Calculated properties

RhMnBa₂O₆ in Fm3̄m, No. 225; r2SCAN+U; total spin moment per formula unit 5.76 μB
In₅PdDy₃ in P6̄2m, No. 189; HSE (remark: another spin order may be lower); magnetic moment 15.44 μB per formula unit
MnMg₂LiN₄ in Pmn2₁, No. 31; r2SCANh; total spin moment 0.00 μB per formula unit
Co₂GaTa in I4/mmm, No. 139; r²SCAN (remark: another spin order may be lower); total magnetic moment 2.0 μB per formula unit
Ga₃PtNi₂ in Cmmm, No. 65; r²SCAN; total spin moment per formula unit 0.00 μB
MgEuAsF in P4/nmm, No. 129; r²SCAN (remark: the magnetic order is undecided); magnetic moment 7.0 μB/formula unit
nitryl hexafluoroantimonate ((NO₂)SbF₆) in Cmmm, No. 65; r2SCAN+rVV10; M_tot per f.u. 0.00 Bohr magnetons
PtRhCsAs₂ in I4̄m2, No. 119; r²SCAN; magnetic moment 0.00 μB per formula unit
FeNi2Ge2As in Pnma; GGA-PBEsol; net moment per formula unit 0.00 μB
In₂CuSr₅ in Ima2, No. 46; r²SCAN; magnetic moment 0.2 μB/formula unit
AlBaSi in P4/nmm, No. 129; GGA-PBE; net magnetic moment 0.00 μB/formula unit
MnRh2Cd4 in P4/mmm; r2SCAN+SOC; magnetic moment per formula unit 0.01 μB
Fe₆Si in R3̄m, No. 166; r²SCAN; magnetic moment 14.00 μB per formula unit
Heusler SnMnPd₂; DFT-LDA; total spin moment per formula unit 4.0 μB
Fe₂CoSi in Fm3̄m, No. 225; DFT-LDA; total spin moment 4.04 μB/formula unit
Rb8As2Te9 in P-1; r2SCAN+rVV10; total spin moment per formula unit 0.00 μB
FeInLa₂O₆ in R3̄, No. 148; optB88-vdW+SOC (remark: not the ground state); M_tot per f.u. 4.99 Bohr magnetons
Mn3Pt4Cu in P4/mmm; GGA-PBEsol (remark: not the ground state); net moment per formula unit 12.34 μB
Au₈NbTi in P4/m, No. 83; GGA-PBEsol (remark: another spin order may be lower); total spin moment 0.53 μB/formula unit
Au₄LiNa in F4̄3m, No. 216; r²SCAN; net magnetic moment 0.00 μB per formula unit
AlFeLa₂O₆ in Cmmm, No. 65; r2SCAN+U; total magnetic moment per formula unit 0.00 μB
MnPt2Ni2 in C2/m; r2SCAN+rVV10 (remark: another spin order may be lower); total magnetic moment per formula unit 5.64 μB
Cs2SnGeCl6 in R3m; r2SCAN+rVV10; total magnetic moment 0.00 μB per formula unit
full-Heusler VFe₂Ge; r²SCAN; total magnetic moment 0.00 μB per formula unit